First-principles data

Calculations on La3Fe7Si2 (P63/mmc) with PBE yield a conventional cell volume (Z = 2) of 391.2 Å³.

With PET-OMat-S (machine-learned potential), we obtain for NiAg5 (Cmmm) a conventional cell volume of 199.0 Å³ and a number of atoms in the cell of 12.

Calculations on Sc3Rh2Ag3 (P-62m) with LDA yield a conventional cell volume of 136.7 Å³ and a number of formula units Z of 1.

With PBE+D3(BJ), we obtain for InB3N2As2 (Imm2) a conventional cell volume of 240.2 Å³ and a number of formula units Z of 2.

Calculations on NaNdF4 (P3) with r²SCAN0 yield a conventional cell volume of 234.2 Å³, a number of atoms in the cell of 18 and a volume per atom of 13.01 Å³.

Calculations on Mo2NbVSe8 (Pmm2) with HSE06+D3(BJ) yield a conventional cell volume (12 atoms) of 230.2 Å³.

Calculations on LaScO2Te (I4mm) with r2SCAN yield a conventional cell volume of 193.1 Å³ and a number of atoms in the cell of 10.

Calculations on Nb2S5 (Pmmn) with PBEsol yield a conventional cell volume (14 atoms) of 377.1 Å³.

With SevenNet-0 (machine-learned potential), we obtain for Ca8Te3SeF8 (C2/m) a conventional cell volume (Z = 2) of 785.4 Å³.

With PBEsol, we obtain for merenskyite (PdTe2) a conventional cell volume (3 atoms) of 71.73 Å³.

With revTPSS, we obtain for ZrSiS (P4/nmm) a conventional cell volume (6 atoms) of 101.2 Å³ and a volume per atom of 16.86 Å³.

Calculations on Ca5Ge2Sb2 (Cmce) with r²SCAN+rVV10 yield a conventional cell volume (Z = 4) of 1028 Å³.

With r²SCAN+rVV10, we obtain for Li2MgI4 (I-42m) a conventional cell volume of 497.1 Å³, a number of atoms in the cell of 14 and a volume per atom of 35.51 Å³.

With r2SCAN, we obtain for PrAgZn (Imm2) a conventional cell volume of 271.1 Å³ and a number of atoms in the cell of 12.

Calculations on AgCd2AlS4 (I-42m) with r²SCAN+D3(BJ)-ATM yield a conventional cell volume of 367.8 Å³, a number of formula units Z of 2 and a volume per atom of 22.99 Å³.

With BLYP, we obtain for filled skutterudite PrRu4P12 a conventional cell volume of 563.7 Å³, a number of formula units Z of 2 and a volume per atom of 16.58 Å³.

With r2SCAN, we obtain for Rh2Si3S3 (R-3) a conventional cell volume (hexagonal axes) of 1622 Å³ and a number of formula units Z of 12.

Calculations on NiPtSi4 (P4/mmm) with PET-OMAD-S (machine-learned potential) yield a conventional cell volume (Z = 1) of 87.05 Å³.

Calculations on Mg4PdAg2Si (C2/m) with PET-OMAD-S (machine-learned potential) yield a conventional cell volume (Z = 2) of 272.4 Å³ and a volume per atom of 17.02 Å³.

Calculations on CuBSSe (Cc) with r2SCAN yield a conventional cell volume (Z = 4) of 246.6 Å³ and a volume per atom of 15.41 Å³.

Calculations on zinc-blende BeTe with CHGNet 0.3.0+D3(BJ) (machine-learned potential) yield a conventional cell volume (Z = 4) of 174.0 Å³ and a volume per atom of 21.75 Å³.

Calculations on MgGe2S2Se (Immm) with LAK yield a conventional cell volume of 252.7 Å³ and a number of formula units Z of 2.

With PBE, we obtain for BiCdO2Cl (P21/m) a conventional cell volume of 208.5 Å³ and a number of formula units Z of 2.

With r²SCAN0, we obtain for BaBiHf7O16 (P1) a conventional cell volume of 318.8 Å³ and a number of formula units Z of 1.